Simulation summary

Formula & System & Theory & Sommerfeld parameter γ [mJ/(mol K²)] \\
\hline
Ti6In2N & (111) film, about 10 Å thick (on the ordered crystal's own axes), with Al for the outermost In & PBEsol+DMFT & 53.919 \\